SrPd12B6 (R-3m) | DFT (r2SCAN) | spectral reflectance R(λ) at 450 nm 49 % | spectral reflectance R(λ) at 550 nm 52 % | spectral reflectance R(λ) at 633 nm 53 % | spectral reflectance R(λ) at 650 nm 53 %
LaY2Te3 (Immm) | r²SCAN+rVV10 | spectral reflectance R(λ) at 450 nm 12 % | spectral reflectance R(λ) at 550 nm 21 % | spectral reflectance R(λ) at 633 nm 38 % | spectral reflectance R(λ) at 650 nm 41 %